Computed values

| crystal | space group | method | result |
|---|---|---|---|
| BaZn2 | Imma | PET-OMat-S (machine-learned potential) | conventional cell volume (Z = 4) 343.3 Å³ |
| Mn2Pt5Si | Pbam | r²SCAN | cell volume V (Z = 2) 234.2 Å³ |
| RbCuSeTe2 | C2/c | GGA-PBEsol | volume of the unit cell (20 atoms) 581.9 Å³ |
| InAsSnS | R3m | r²SCAN | unit cell volume (hexagonal axes) 330.2 Å³; number of atoms in the cell 12 |